monoclinic C8H8Br2 in P21/c, No. 14 | r2SCAN+rVV10 | energy above hull 111 meV/atom | cohesive energy 4.68 eV/atom | density 2.19 g/cm³
monoclinic C8H4Br6 in P21/c, No. 14 | r2SCAN+rVV10 | energy above hull 214 meV/atom | cohesive energy 4.34 eV/atom | density 3.23 g/cm³